DFT results

MnO2 [I4/m], (100) surface, on: cation by r2SCAN+U -> H$_{2}$O adsorption energy at a metal or metalloid cation site -1.88 eV, NH$_{3}$ adsorption energy at a metal or metalloid cation site -1.75 eV, adsorption energy difference (H$_{2}$O minus NH$_{3}$) at a metal or metalloid cation site -0.13 eV
NiCrO4 [Cmcm], (011) surface, on: cation by r2SCAN+U -> H$_{2}$O adsorption energy at a metal or metalloid cation site -1.11 eV, NH$_{3}$ adsorption energy at a metal or metalloid cation site -1.42 eV, adsorption energy difference (H$_{2}$O minus NH$_{3}$) at a metal or metalloid cation site 0.31 eV